| crystal | space group | system | functional | remark | result |
|---|---|---|---|---|---|
| Bi2CsGaK2 | Ibam | - | r2SCAN+rVV10 | - | bismuth electric field gradient (V_zz) -52.3 ×10²¹ V/m²; asymmetry parameter of the electric field gradient at Bi 0.61; abs(C_Q) for Bi 533 MHz; max. NQR freq. (Bi) 86.2 MHz |
| As2Mn2Na2O | I4/mmm | - | DFT (r2SCAN) | - | total magnetic moment per atom 0.00 μ_B/atom |
| C7H9N | Fdd2 | - | r2SCAN+rVV10 | - | n(C 2p) per atom summed over filled states 2.9; mean energy of the filled carbon 2p states measured from the valence band edge -4.30 eV; n(H 1s) per atom summed over filled states 0.7; mean energy of the filled hydrogen 1s states measured from the valence band edge -4.91 eV; n(N 2p) per atom summed over filled states 3.6; mean energy of the filled nitrogen 2p states measured from the valence band edge -2.85 eV |
| CoO6Sn2Zn | R3 | - | PBEsol+DMFT | - | largest long-lived d-shell local moment in the paramagnetic state 2.872 μ_B; largest unscreened (instantaneous) d-shell local moment 2.896 μ_B |
| C17H19IrOS | P-1 | - | r2SCAN+rVV10 shifted to the HSE06 gap | - | long-wavelength index of refraction 1.89; high-frequency dielectric constant ε_∞ 3.59; index of refraction at 589 nm 1.96; static electronic birefringence 0.158; birefringence at 589 nm 0.174; Abbe no. 15 |
| ordered W0.5Mo0.5S2 | P-6m2 | ε_biax = +4.5% in the (0001) plane | r2SCAN+rVV10 | - | cell volume per atom 19.4 Å³ per atom |
| H3KO8S2 | P21/c | - | DFT (r2SCAN) | - | average Bader charge of K 0.91 e; average Bader charge of H 0.67 e; average Bader charge of S 4.05 e; average Bader charge of O -1.38 e |
| Cs3Sb2Sc | Ibam | - | r2SCAN+rVV10 | - | abs(C_Q) for Sb 77.5 MHz; max. NQR freq. (Sb) 22.6 MHz |
| Ba3S6Sc2 | I4/mmm | - | PET-OMat-S (machine-learned potential) | - | bulk modulus B 48 GPa |
| TaNb2MoS8 | Pmm2 | - | rVV10 | - | density of states within about 0.4 eV of the Fermi energy 0.608 states/eV per atom |
| YPtCrO6 | P-31c | - | DFT (r2SCAN) | - | average Bader charge of Y 2.34 e; average Bader charge of Pt 1.75 e; average Bader charge of Cr 2.14 e; average Bader charge of O -1.04 e |
| NpO6V2 | C2/m | - | r2SCAN+U | - | m* of holes at 5° from the c-axis 2.4 m₀; hole effective mass along [010] 4.3 m₀; effective mass of holes at 5° to the bc-plane normal 5.0 m₀ |
| Sb (0001)/HfO2 (100) (polar orthorhombic hafnia structure) interface | - | - | r2SCAN+rVV10 | - | metal–substrate distance 2.36 Å |
| Na2TlSbF6 | R3 | - | DFT (r2SCAN) | - | mean atoms-in-molecules (AIM) basin volume for Na 8.5 Å³; mean atoms-in-molecules (AIM) basin volume for Tl 30.3 Å³; mean atoms-in-molecules (AIM) basin volume for Sb 20.8 Å³; mean atoms-in-molecules (AIM) basin volume for F 15.9 Å³ |
| Bi2S3 | R-3c | n-type conduction | r2SCAN with spin–orbit coupling | The undoped crystal's own electrons and holes change the coefficient by 10 μV/K or more up to 10¹⁸ per cm³ at 600 K and up to 10¹⁹ at 900 K, and the second set's often at heavier doping and lower temperature too. Those values, of which some even have their sign reversed, hang on the gap, and on giving electrons and holes the same relaxation time. r2SCAN usually makes a gap too narrow. HSE06 gives these bands a gap of 0.86 eV | thermopower S with 1e+18 carriers/cm³ at 600 K -584 μV K⁻¹; thermopower S with 1e+19 carriers/cm³ at 600 K -497 μV K⁻¹; thermopower S with 1e+20 carriers/cm³ at 600 K -301 μV K⁻¹; thermopower S with 1e+21 carriers/cm³ at 600 K -116 μV K⁻¹ |
| C5H12AlN | P21/c | - | r2SCAN+rVV10 | - | b-axis electron effective mass 1.3 m₀; electron mass in a direction 24° away from the perpendicular to the b–c plane 2.0 m₀; electron effective mass along a direction 9° from [10−1] 6.8 m₀ |
| Ga2La2Ni3 | P21/m | substitutional Al on the Ga site (Al_Ga), substitution level 1/8 | r2SCAN+SOC | doubtful: it includes the strain energy of another functional's geometry | ΔE_sub 0.05 eV |
| B4CoMo | Pmma | - | DFT (r2SCAN) | - | bulk modulus B 268 GPa |
| B2NiW | Amm2 | - | DFT (r2SCAN) | - | logarithmic moment ω_log of the Eliashberg spectral function at the r2SCAN level 27.8 meV; clean-limit London penetration depth (r2SCAN) 68 nm; intrinsic coherence length ξ_0 from r²SCAN 65 nm; superconducting gap variation over the Fermi surface (r2SCAN) 85 %; r2SCAN-calculated λ × mean-squared phonon energy 1128 meV²; thermodynamic critical magnetic field at 0 K 58 mT |
| SeZn | Fm-3m | +3% biaxial strain in (001), no Poisson relaxation | PET-OMat-S (machine-learned potential) | - | lowest zone-center optical phonon frequency (negative if imaginary) -90.05 cm^-1 |
| FeGa2Ir3(101) surface | P4/mmm | slab thickness = 8.5 Å | DFT (r2SCAN) | - | work function 4.44 eV |
| ScZr5In3 | P63/mcm | - | DFT (r2SCAN) | - | cell volume per atom 22.5 Å³ per atom |
| BaNaO6Zr2 | P4/mmm | - | hybrid DFT (HSE06) | without LO-TO splitting | highest phonon wavenumber at q = 0 (without LO–TO splitting) 742 cm^-1 |
| Hg3MgS2Te2 | Amm2 | - | hybrid DFT (HSE06) | - | cell volume per atom 29.8 Å³ per atom |